GeCSi10 (space group Cm) was studied in GGA-PBE, where its volume of the unit cell equals 453.5 Å³ and its number of atoms in the cell equals 24.
Mg3S2Se (space group I-4m2) was studied in GGA-PBEsol, where its volume of the unit cell equals 284.1 Å³, its number of formula units Z equals 2 and its volume per atom equals 23.68 Å³.
Within PET-OMat-S (machine-learned potential), LiAlSiGeO6 (space group P2) is found to have a volume of the unit cell (Z = 1) of 142.3 Å³.
Within r2SCAN+SOC, Au3SeF2 (space group Immm) is found to have a volume of the unit cell (12 atoms) of 218.0 Å³.
Within PET-OMat-S (machine-learned potential), K4Sn4As2SbP (space group Cm) is found to have a volume of the unit cell of 803.0 Å³ and a number of formula units Z of 2.
PtZn8 (space group I4/mmm) was studied in GGA-PBEsol, where its volume of the unit cell equals 249.3 Å³, its number of atoms in the cell equals 18 and its volume per atom equals 13.85 Å³.
Fe2Co5RuGa8 (space group I4/mmm) was studied in GGA-PBEsol, where its volume of the unit cell equals 375.7 Å³ and its number of formula units Z equals 2.
Within SevenNet-l3i5 (machine-learned potential), In3Al2N4Sb (space group R3m) is found to have a volume of the unit cell (hexagonal axes) of 502.7 Å³, a number of formula units Z of 3 and a volume per atom of 16.76 Å³.
BaPrAlO4 (space group Fmm2) was studied in r²SCAN (remark: doubtful: the cell isn't fully relaxed), where its volume of the unit cell (Z = 4) equals 372.1 Å³ and its volume per atom equals 13.29 Å³.
Within GGA-PBE, Eu3Ge5 (space group Cmcm) is found to have a volume of the unit cell (Z = 4) of 744.6 Å³ and a volume per atom of 23.27 Å³.
HfTi2Te3 (space group P-62c) was studied in PET-OMat-S (machine-learned potential), where its volume of the unit cell equals 267.2 Å³ and its number of atoms in the cell equals 12.
AgMnVO5 (space group Pbam) was studied in r2SCAN+U, where its volume of the unit cell (32 atoms) equals 357.8 Å³.
Within r²SCAN, Ra2PbWO6 (space group C2/m) is found to have a volume of the unit cell (20 atoms) of 334.6 Å³.
Within PET-OMat-S (machine-learned potential), Sr4Pd2LiCuAs4 (space group Imm2) is found to have a volume of the unit cell (Z = 2) of 571.8 Å³.
SrNiRuSiGe (space group C2221) was studied in r²SCAN, where its volume of the unit cell equals 360.5 Å³, its number of atoms in the cell equals 20 and its volume per atom equals 18.03 Å³.
Within r²SCAN, La2ON (space group P4/mmm) is found to have a volume of the unit cell (4 atoms) of 71.16 Å³ and a volume per atom of 17.79 Å³.
Within r²SCAN, Al2PAs (space group P3m1) is found to have a volume of the unit cell (12 atoms) of 260.3 Å³ and a volume per atom of 21.69 Å³.
Within r²SCAN, Sc2Co12As7 (space group P-6) is found to have a volume of the unit cell (Z = 1) of 269.4 Å³.
LiMgAlMo3O12 (space group Pna21) was studied in HSE, where its volume of the unit cell (Z = 4) equals 1094 Å³.
La3SbSe2 (space group Immm) was studied in GGA-PBEsol, where its volume of the unit cell equals 352.7 Å³, its number of atoms in the cell equals 12 and its volume per atom equals 29.39 Å³.
SrTcO3 (space group C2/m) was studied in r²SCAN, where its volume of the unit cell equals 300.5 Å³ and its number of atoms in the cell equals 20.
Within r2SCAN+D3(BJ)-ATM+SOC, Xe (space group Fm-3m) is found to have a volume of the unit cell (4 atoms) of 246.5 Å³ and a volume per atom of 61.62 Å³.
Zn2PtCl8 (space group P-3) was studied in rev-vdW-DF2, where its volume of the unit cell (Z = 1) equals 273.0 Å³ and its volume per atom equals 24.82 Å³.
Sn4TeSeS6 (space group R3m) was studied in B1WC, where its volume of the unit cell (hexagonal axes, 36 atoms) equals 881.4 Å³.
ordered Hf0.5Zr0.5O2 (space group Cmmm) was studied in MACE-MPA-0 (machine-learned potential), where its volume of the unit cell equals 156.5 Å³ and its number of atoms in the cell equals 12.
Within r²SCAN, melilite-type Dy2Be2GeO7 is found to have a volume of the unit cell of 261.4 Å³, a number of formula units Z of 2 and a volume per atom of 10.89 Å³.
Within r2SCAN+rVV10, CaIr2Sn7 (space group I4/mmm) is found to have a volume of the unit cell of 461.9 Å³ and a number of formula units Z of 2.
Within r2SCAN+rVV10, CaNiSi2 (space group R-3m) is found to have a volume of the unit cell (hexagonal axes, 12 atoms) of 206.7 Å³.
BaLa2MnO5 (space group I4/mcm) was studied in r2SCAN+U, where its volume of the unit cell (Z = 4) equals 566.6 Å³.
Within PET-OMat-S (machine-learned potential), SrPd2As2 (space group I4/mmm) is found to have a volume of the unit cell of 204.0 Å³ and a number of atoms in the cell of 10.
Within HSE, RhAu2Zn3 (space group P4/mmm) is found to have a volume of the unit cell (Z = 1) of 90.39 Å³ and a volume per atom of 15.06 Å³.
Within PET-OMat-S+D3(BJ) (machine-learned potential), CaTe2 (space group Pa-3) is found to have a volume of the unit cell (12 atoms) of 416.5 Å³.